## NiS [Pm-3m]
a learned potential, quasi-harmonic to first order, at constant pressure, without any electrons' part, on a structure that the potential relaxed and DFT didn't results
heat capacity at constant pressure at 300 K by a learned potential: 44.2 J/(mol K)
measured: NiS (phase not stated): heat capacity 11.26 cal/(mol K) (298 K)

## GaTi4N3 [P63/mmc, No. 194]
a learned potential, quasi-harmonic to first order, at constant pressure, without any electrons' part, on a structure that the potential relaxed and DFT didn't results
heat capacity at constant pressure at 300 K by a learned potential: 152.8 J/(mol K)

## Ti2PdCu2 [P4/nmm]
a learned potential, quasi-harmonic to first order, at constant pressure, without any electrons' part, on a structure that the potential relaxed and DFT didn't results
heat capacity at constant pressure at 300 K by a learned potential: 118.5 J/(mol K)

## Cs2CaCdF6 [Fm-3m, No. 225]
a learned potential, quasi-harmonic to first order, at constant pressure, on a structure that the potential relaxed and DFT didn't results
heat capacity at constant pressure at 300 K by a learned potential: 232 J/(mol K)